Calculated properties

K$_3$Au$_3$Bi$_2$ (P6$_3$mc, No. 186)
functional: r2SCAN+rVV10
B$_0$: 17 GPa

YScIn$_2$N$_4$ (R-3m, No. 166)
functional: DFT-PBEsol
B$_0$: 184 GPa

BaAgO2Cl (Fmmm)
functional: r2SCAN+rVV10
B$_0$: 55 GPa

iron pyrite (FeS$_2$)
functional: DFT-PBEsol
B$_0$: 183 GPa
expt.: bulk modulus 147.4 GPa (pyrite, adiabatic)